Calculated properties

MgAg3Zn (space group C2/c) / r2SCAN meta-GGA / reflectance at a wavelength of 450 nm: 63 % / reflectance at a wavelength of 550 nm: 72 % / reflectance at a wavelength of 633 nm: 83 % / reflectance at a wavelength of 650 nm: 84 %
pyrite-type magnesium ditelluride / r2SCAN+rVV10 / E_form: -0.72 eV atom⁻¹
BaY2S4 (space group Pnma) / HSE06 hybrid DFT / calculated VBM–CBM gap: 2.65 eV
Sr2Sb (space group R-3m) / vdW-DF3-opt2 / interlayer sliding barrier: 2.60 meV Å⁻² / energy barrier for interlayer sliding at the more resistant gap if two exist: 2.60 meV Å⁻²
MgLaSc2Pt2 (space group C2/m) / MACE-MPA-0 (machine-learned potential) / mean atomic volume: 22.2 Å^3/atom
Y (0001)/1L SnSe contact / r2SCAN+rVV10 (remark: the sheet didn't stay whole) / W_ad (unrelaxed): 3.70 J m-2 / WF of the contact: 3.29 eV / vacuum-level shift ΔE_vac upon sheet adsorption: 1.18 eV
BeCdSiO4 (space group I-4) / PBEsol+D3(BJ) / hole conductivity effective mass (directional harmonic mean): 1.928 m_e
Mg2W3O8 (space group P63mc), temperature: 300 / r2SCAN meta-GGA / phonon thermal conductivity κ_ph in the direction where it is highest, from the Boltzmann equation with r2SCAN at 300 K: 23.98 W/m-K / isotopically pure average lattice thermal conductivity at 300 K (r2SCAN, BTE): 20.16 W/m-K / τ_4ph⁻¹/τ_tot⁻¹ for heat-carrying modes (r2SCAN-BTE, T = 300 K): 1.7 % / phonon mean free path at 50% cumulative lattice thermal conductivity at 300 K (BTE, r2SCAN): 104.3 nm / BTE-calculated LTC along the a axis at 300 K using r2SCAN: 23.98 W/m-K / BTE-calculated b-direction phonon thermal conductivity κ_ph at 300 K in r2SCAN: 23.98 W/m-K
MgMn2Te4 (space group Fd-3m) / r2SCAN+rVV10 / rms vibrational amplitude of magnesium along a single axis at T = 0 K: 0.062 angstrom / rms vibrational amplitude of manganese along a single axis at T = 0 K: 0.050 angstrom / rms vibrational amplitude of tellurium along a single axis at T = 0 K: 0.043 angstrom
Ra2PCl (space group R-3m) / r2SCAN+rVV10 / magnitude of C_Q(Cl): 2.24 MHz / highest-frequency Cl NQR line: 1.12 MHz
Fe15Pd44Be (space group P4/m) / r2SCAN meta-GGA / bulk elastic modulus: 186 GPa
VFePt6 (space group P4/mmm) / r2SCAN meta-GGA / shear modulus: 105 GPa / Young's modulus (Y): 276 GPa / Poisson ratio (ν): 0.32 / ρ: 18 g/cm3 / bulk modulus B: 253 GPa / universal elastic anisotropy (A_U): 0.31
Mg2Ag3Zn2 (space group C2/m) / r2SCAN meta-GGA / L*: 85 / CIELAB a*: 1 / b* coordinate in CIELAB colour space: -3 / chroma C*: 4
BiCuSnS4 (space group Imma) / r2SCAN+SOC (remark: The undoped crystal's own electrons and holes change the coefficient by 10 μV/K or more up to 10²⁰ per cm³ at 300 K, up to 10²⁰ at 600 K and up to 10²¹ at 900 K, and the second set's often at heavier doping and lower temperature too. Those values, of which some even have their sign reversed, hang on the overlap, and on giving electrons and holes the same relaxation time. r2SCAN can close a real gap. HSE06 gives these bands a gap of 0.29 eV) / Seebeck coefficient S (undoped, DOS scattering, 300 K): -74 uV/K / Seebeck coefficient S (undoped, DOS scattering, 600 K): -56 uV/K / Seebeck coefficient S (undoped, DOS scattering, 900 K): -66 uV/K
Na3Ac2NpTe6 (space group C2/m) / r2SCAN+rVV10 / Bader partial charge averaged over Na sites: 0.86 e / Bader partial charge averaged over Ac sites: 1.90 e / Bader partial charge averaged over Np sites: 1.70 e / Bader partial charge averaged over Te sites: -1.35 e
SrHgSn (space group P63mc) / r2SCAN meta-GGA / N_4d(E_F) of Sr in states/(eV·Sr atom): 0.062 / N_5d(E_F) of Hg in states/(eV·Hg atom): 0.006 / N_5s(E_F) of Sn in states/(eV·Sn atom): 0.012 / N_5p(E_F) of Sn in states/(eV·Sn atom): 0.10